Calculated properties

Formula, Space group, Functional, E_above_hull [meV atom⁻¹], Atomization energy per atom [eV atom⁻¹], DOS(EF) [per eV per atom], Bare Sommerfeld coefficient [mJ/(mol K²)], ρ_calc [g cm⁻³]
indium sulfide In5S7, C2/m, r2SCAN, 84, 3.40, 0.09, 2.6, 4.83